DFT results

Task: estimate the DFT (r2SCAN) result for rhombohedral Sc$_{8}$Si$_{3}$Te$_{4}$S (space group R$\bar{3}$m).
Answer: interband ε$_{2}$ at 0.5 eV 2.8, interband ε$_{2}$ at 0.75 eV 4.2, interband ε$_{2}$ at 1 eV 8.5, interband ε$_{2}$ at 1.25 eV 12, interband ε$_{2}$ at 1.5 eV 14 and interband ε$_{2}$ at 2 eV 13

Task: estimate the DFT (r2SCAN) result for orthorhombic Sc$_{5}$Zr$_{3}$ (space group Cmmm).
Answer: interband ε$_{2}$ at 0.5 eV 100, interband ε$_{2}$ at 0.75 eV 51, interband ε$_{2}$ at 1 eV 39, interband ε$_{2}$ at 1.25 eV 29, interband ε$_{2}$ at 1.5 eV 22 and interband ε$_{2}$ at 2 eV 15

Q: What does DFT (r2SCAN) give for monoclinic Pd$_{6}$AuBi$_{2}$ (space group C2/m)?
A: The interband ε$_{2}$ at 3 eV is 13 and the interband ε$_{2}$ at 5 eV is 7.0.

Task: estimate the DFT (r2SCAN) result for cubic MgTiIrPt (space group F$\bar{4}$3m).
Answer: interband ε$_{2}$ at 3 eV 15 and interband ε$_{2}$ at 5 eV 11

Q: What does DFT (r2SCAN) give for tetragonal SrMg$_{4}$Sn$_{2}$ (space group P4$_{2}$/mnm)?
A: The interband ε$_{2}$ at 0.5 eV is 34, the interband ε$_{2}$ at 0.75 eV is 30, the interband ε$_{2}$ at 1 eV is 25, the interband ε$_{2}$ at 1.25 eV is 21, the interband ε$_{2}$ at 1.5 eV is 30 and the interband ε$_{2}$ at 2 eV is 26.

Task: estimate the DFT (r2SCAN) result for orthorhombic Ni$_{2}$PdSi (space group Cmcm).
Answer: interband ε$_{2}$ at 3 eV 9.8 and interband ε$_{2}$ at 5 eV 6.8

Task: estimate the DFT (r2SCAN) result for orthorhombic Na$_{2}$HgIn$_{3}$ (space group Pmm2).
Answer: interband ε$_{2}$ at 3 eV 8.0 and interband ε$_{2}$ at 5 eV 2.6

Task: estimate the DFT (r2SCAN) result for hexagonal Zr$_{5}$Al$_{3}$P (space group P6$_{3}$/mcm).
Answer: interband ε$_{2}$ at 3 eV 12 and interband ε$_{2}$ at 5 eV 9.9